## Mn7Rb2Se8 (C2, no. 5)
r²SCAN+rVV10 results
formation energy: -1.03 eV per atom